C19H14NP [P-1] by HSE06 => computed direct gap Eg^dir 3.69 eV, bandgap calculated with spin–orbit coupling (SOC) 3.68 eV
HfCuAl [P-6m2] by r2SCAN => free-carrier plasma frequency 4.21 eV, root-mean-square Fermi velocity 4.91 ×10⁵ m/s, figure of merit ρ0λ 14.0 ×10⁻¹⁶ Ω m², ωp,min 4.03 eV, ωp,max 4.55 eV, ρλ product along the best axis 11.7 ×10⁻¹⁶ Ω m²
Rh2Ir2Pt [P-3m1] by r2SCAN => imaginary part of the dielectric constant due to interband transitions at 0.5 eV 189, imaginary part of the dielectric constant due to interband transitions at 0.75 eV 113, imaginary part of the dielectric constant due to interband transitions at 1 eV 75, imaginary part of the dielectric constant due to interband transitions at 1.25 eV 50, imaginary part of the dielectric constant due to interband transitions at 1.5 eV 40, imaginary part of the dielectric constant due to interband transitions at 2 eV 34
BaTcO3 [Pm-3m] by r2SCAN => E_form -2.42 eV/atom
MnInF6 [P-1] by r²SCAN+U shifted to the HSE06 gap => E_onset (direct absorption, α = 1/μm) 3.46 eV, computed absorption threshold measured from the band-gap energy 0.26 eV, E_onset (direct absorption, α = 10/μm) 5.91 eV, 589 nm absorption coefficient due to k-conserving transitions 0.00 per μm, ideal solar cell efficiency for a 0.5 μm thick absorber with direct absorption only 1.2 %
ordered GaSb0.25As0.75 [P-43m], point defect P_i by r²SCAN+rVV10, against HSE06's band edges => EC − ED 0.64 eV, acceptor level position above Ev 0.47 eV, trap depth of the deepest defect level, relative to the nearest band edge 0.35 eV
Li7NpO6 [R3] by r2SCAN => E_form -2.37 eV/atom
ZnSO3·5H2O [P1] by r²SCAN+rVV10 => bulk modulus B0 38 GPa
Mg6AuZn [I4/mmm] by r2SCAN => L* value 94, colour parameter a* 0.00, yellowness (b*) -1, CIE 1976 a,b chroma 1
CsCeGeS4 [P21/m] by r²SCAN+rVV10 => computed energy gap 1.00 eV
Ni5Pt2Cu [I4/mmm] by r2SCAN => unscreened plasma energy of the conduction electrons 5.74 eV, smallest principal value of unscreened ħω_p 5.21 eV, plasmonic quality factor −ε1/ε2 at 633 nm 0.83, absorptance averaged over the solar spectrum in the opaque limit 26 %, visible light transmission (VLT) through a 10 nm film 22 %, hyperbolic bandwidth 0.00 eV
berlinite (AlPO4) [P3121], point defect Ti_Al by r²SCAN with HSE06 band edges => donor level (1+/0) above Ev 4.36 eV, donor level (1+/0) below Ec 3.36 eV, acceptor level (0/1-) above Ev 6.00 eV, acceptor level (0/1-) below Ec 1.71 eV, double acceptor level (1-/2-) above Ev 6.68 eV, double acceptor level (1-/2-) below Ec 1.04 eV